First-principles data

DFT (r2SCAN) run on ScAl7O12 (R-3) finished: volume of the conventional unit cell (hexagonal axes, Z = 6) = 1066 Å³
DFT-PBE run on trigonal Te (P3221) finished: unit-cell volume = 104.7 Å³, number of atoms in the cell = 3
DFT-PBEsol run on Zr₃GeO₈ (I-42m) finished: unit-cell volume = 260.7 Å³, number of atoms in the cell = 24
DFT (r2SCAN) run on ZnSc₂In (Cmcm) finished: volume of the unit cell (Z = 4) = 327.5 Å³
r2SCAN+U run on InSnMoO₆ (P4₂nm) finished: volume of the unit cell (Z = 2) = 216.7 Å³
DFT-PBEsol run on InGaS₂ (Pmn2₁) finished: unit cell volume (8 atoms) = 170.3 Å³, volume per atom = 21.28 Å³
DFT (r2SCAN) run on TiCr₃Ge₂C₂ (P3m1) finished: unit-cell volume = 98.32 Å³, number of formula units Z = 1, volume per atom = 12.29 Å³
DFT (r2SCAN) run on Ag2PbBr4 (Cmmm) finished: unit cell volume (Z = 2) = 404.2 Å³
DFT-PBE run on Hf₃C₂N (Immm) finished: volume of the conventional unit cell (12 atoms) = 147.1 Å³
PET-OMat-S (machine-learned potential) run on W2MoNi (P4/mmm) finished: unit cell volume = 58.93 Å³, number of formula units Z = 1
SevenNet-l3i5 (machine-learned potential) run on Rb₂Co₂NiS₄ (Fmmm) (remark: doubtful: it relaxed to a cell whose proportions differ from the given one's by over 8%) finished: volume of the unit cell (36 atoms) = 863.2 Å³
vdW-DF3-opt1 run on Zr3SiSe (Cmcm) finished: volume of the unit cell = 407.8 Å³, number of formula units Z = 4
PET-OMAD-S+D3(BJ) (machine-learned potential) run on In₂TeSe (R3m) finished: cell volume (hexagonal axes) = 358.3 Å³, number of formula units Z = 3
DFT (r2SCAN) run on layered perovskite NaLaTiO₄ finished: conventional cell volume = 185.2 Å³, number of atoms in the cell = 14
DFT (r2SCAN) run on CaPbLu₂O₅ (Cmcm) finished: volume of the conventional unit cell = 518.8 Å³, number of atoms in the cell = 36, volume per atom = 14.41 Å³
DFT-PBE run on fcc nickel finished: unit cell volume (4 atoms) = 43.53 Å³, volume per atom = 10.88 Å³